{"compound": "L10 PdZn", "method": "r²SCAN", "average frequency weighted by the Pd partial VDOS [cm⁻¹]": 132, "average frequency weighted by the Zn partial VDOS [cm⁻¹]": 159}
{"compound": "Na3LiZnTeO6", "space_group": "C2", "method": "r²SCAN", "average frequency weighted by the Na partial VDOS [cm⁻¹]": 225, "average frequency weighted by the Li partial VDOS [cm⁻¹]": 328, "average frequency weighted by the Zn partial VDOS [cm⁻¹]": 174, "average frequency weighted by the Te partial VDOS [cm⁻¹]": 255, "average frequency weighted by the O partial VDOS [cm⁻¹]": 434}
{"compound": "CdAlBiTe", "space_group": "No. 160", "method": "r²SCAN+rVV10", "average frequency weighted by the Cd partial VDOS [cm⁻¹]": 95, "average frequency weighted by the Al partial VDOS [cm⁻¹]": 261, "average frequency weighted by the Bi partial VDOS [cm⁻¹]": 81, "average frequency weighted by the Te partial VDOS [cm⁻¹]": 108}
{"compound": "CaMg2VF8", "space_group": "Cmmm", "method": "r²SCAN+U", "average frequency weighted by the Ca partial VDOS [cm⁻¹]": 252, "average frequency weighted by the Mg partial VDOS [cm⁻¹]": 331, "average frequency weighted by the V partial VDOS [cm⁻¹]": 263, "average frequency weighted by the F partial VDOS [cm⁻¹]": 291}
{"compound": "Mo2O3", "space_group": "No. 167", "method": "r²SCAN+U", "average frequency weighted by the Mo partial VDOS [cm⁻¹]": 217, "average frequency weighted by the O partial VDOS [cm⁻¹]": 456}
{"compound": "YScCr2O8", "space_group": "No. 22", "method": "r²SCAN+U", "average frequency weighted by the Y partial VDOS [cm⁻¹]": 188, "average frequency weighted by the Sc partial VDOS [cm⁻¹]": 202, "average frequency weighted by the Cr partial VDOS [cm⁻¹]": 398, "average frequency weighted by the O partial VDOS [cm⁻¹]": 415}
{"compound": "WMo2O6", "space_group": "No. 136", "method": "r²SCAN+U", "average frequency weighted by the W partial VDOS [cm⁻¹]": 188, "average frequency weighted by the Mo partial VDOS [cm⁻¹]": 225, "average frequency weighted by the O partial VDOS [cm⁻¹]": 460}
{"compound": "Ba2YFeO6", "space_group": "No. 225", "method": "r²SCAN+U", "average frequency weighted by the Ba partial VDOS [cm⁻¹]": 107, "average frequency weighted by the Y partial VDOS [cm⁻¹]": 199, "average frequency weighted by the Fe partial VDOS [cm⁻¹]": 332, "average frequency weighted by the O partial VDOS [cm⁻¹]": 371}
{"compound": "SmOBr", "space_group": "No. 129", "method": "r²SCAN+rVV10", "average frequency weighted by the Sm partial VDOS [cm⁻¹]": 139, "average frequency weighted by the O partial VDOS [cm⁻¹]": 440, "average frequency weighted by the Br partial VDOS [cm⁻¹]": 104}
{"compound": "orthorhombic Al2Mo3O12", "method": "r²SCAN", "average frequency weighted by the Al partial VDOS [cm⁻¹]": 396, "average frequency weighted by the Mo partial VDOS [cm⁻¹]": 313, "average frequency weighted by the O partial VDOS [cm⁻¹]": 464}
{"compound": "CaTi4O8", "space_group": "No. 2", "method": "r²SCAN+U", "average frequency weighted by the Ca partial VDOS [cm⁻¹]": 199, "average frequency weighted by the Ti partial VDOS [cm⁻¹]": 297, "average frequency weighted by the O partial VDOS [cm⁻¹]": 439}
{"compound": "BaNd2PtO5", "space_group": "No. 127", "method": "r²SCAN", "average frequency weighted by the Ba partial VDOS [cm⁻¹]": 87, "average frequency weighted by the Nd partial VDOS [cm⁻¹]": 146, "average frequency weighted by the Pt partial VDOS [cm⁻¹]": 155, "average frequency weighted by the O partial VDOS [cm⁻¹]": 376}